{"compound": "AlTa4S8", "space_group": "F-43m", "method": "r2SCAN", "N(E_F) [per eV per atom]": 0.43}
{"compound": "stronadelphite (Sr5(PO4)3F)", "system": "strontium vacancy migration, ion charge: 2, path: the easiest", "method": "r2SCAN on a learned potential's paths", "migration barrier E_m [eV]": 1.75}
{"compound": "B2 La1 Rh1 Ru2", "space_group": "Cmmm, orthorhombic", "method": "PET-OMat-S (machine-learned potential)", "lowest optical-branch frequency at the BZ center (negative for an imaginary mode) [1/cm]": 90.12}
{"compound": "Al1 In3 Sb4", "space_group": "P-43m, cubic", "system": "evaluated at temperature T = 600 K", "method": "r2SCAN+rVV10", "cubic anharmonic force as a percentage of the harmonic force at classical thermal displacements": 26, "Γ_4ph as a percentage of Γ_total for heat-carrying phonons": 31, "percentage contribution of tunneling to thermal conductivity": 2}
{"compound": "Mo (110) on a CaMg2Sb2 (0001) substrate, fit 2", "method": "r2SCAN+rVV10", "minimum distance across the interface d_min [Å]": 2.69, "interface dipole potential [eV]": 1.98}
{"compound": "Cu2ZnSiTe4 (001) on a MgO (100) substrate", "method": "r2SCAN+rVV10", "work of separation [J/m^2]": 0.59, "minimum distance across the interface d_min [Å]": 2.04, "interface dipole potential [eV]": 1.07}
{"compound": "(0 0 1) Ba1 Fe2 La2 O7 surface", "space_group": "P42/mnm, tetragonal", "system": "alternative slab cut", "method": "r2SCAN+U", "surface energy σ [J/m^2]": 1.12}
{"compound": "(1 1 0) Rh2 Te1 Zn1 surface", "space_group": "Fm-3m, cubic", "method": "RPBE", "ΔE_H (RPBE) [eV]": -0.15}
{"compound": "B1 C1 Ni1 Sc1", "space_group": "P4/nmm, tetragonal", "method": "r2SCAN, at 300 K with vibrations", "r2SCAN volume at room temperature including vibrational effects [Å^3/atom]": 10.74}
{"compound": "Ag1 Br2 Cl2 Li1 Tl2", "space_group": "Pmm2, orthorhombic", "method": "MACE-MPA-0 (machine-learned potential)", "V/N [Å^3/atom]": 30.0}
{"compound": "ScHfZnAl", "space_group": "P4mm", "method": "r2SCAN", "enthalpy of formation [eV/atom]": -0.37}
{"compound": "Fd-3m Si(100) on I4/mmm Ba4Sb2O(001)", "method": "r2SCAN+rVV10 with HSE06 band edges", "E_v(Si) - E_v(Ba4Sb2O) [eV]": 0.377, "E_c(Si) - E_c(Ba4Sb2O) [eV]": 0.537}
{"compound": "HfCuRhIn", "space_group": "F-43m", "method": "LDA", "enthalpy of formation [eV/atom]": -0.47}
{"compound": "In1 S1 Se1 Zr1", "space_group": "R3m, rhombohedral", "method": "PBEsol", "lowest optical-branch frequency at the BZ center (negative for an imaginary mode) [1/cm]": 22.93}
{"compound": "P1 Pd1 S4", "space_group": "P-1, triclinic", "method": "r2SCAN+rVV10", "N(E_F) [per eV per atom]": 0.57}
{"compound": "C10H10Br8N2Sn", "space_group": "P-1, triclinic", "method": "r2SCAN+rVV10 shifted to the HSE06 gap", "photon energy at which the direct absorption coefficient reaches 1 μm⁻¹ [eV]": 3.39, "calculated optical absorption onset relative to E_g [eV]": 0.18, "photon energy at which the direct absorption coefficient reaches 10 μm⁻¹ [eV]": 3.79, "α_dir(589 nm) [per μm]": 0.00, "photovoltaic efficiency limit of a 0.5 μm film from direct optical transitions [%]": 1.8}